At the r2SCAN level, Al2PBi [I-42d, No. 122] shows an elastic stiffness constant C33 of 97.55 GPa, an elastic stiffness constant C44 of 49.60 GPa, a polycrystalline Poisson's ratio ν (Hill average) of 0.256, a polycrystalline P-wave velocity of 4.904 km/s, a polycrystalline shear wave velocity of 2.808 km/s and a Debye temperature from elastic wave velocities of 315.6 K.